DFT results

According to rVV10+U+SOC, trigonal EuInAlGe2 (space group #156) has a largest spin moment on one atom of 6.674 μB and a largest orbital moment on one atom, in size of 0.041 μB.
According to r2SCAN+U, rhombohedral YBiFe2O6 (space group #146) has a bulk over shear modulus of 2.11, a longitudinal sound speed of 5.77 km/s, a transverse sound speed of 3.11 km/s, a mean sound speed of 3.47 km/s, a Debye temperature of 451 K and a minimum lattice thermal conductivity of 1.3 W/(m K).
At the r²SCAN level, orthorhombic Cr2V3O12 (space group #60) shows a formation energy of -2.2 eV per atom.
At the HSE06 level, orthorhombic Ag2CuAl3 (space group #65) shows a lowest optical phonon at the zone centre (negative if imaginary) of 66.75 cm⁻¹.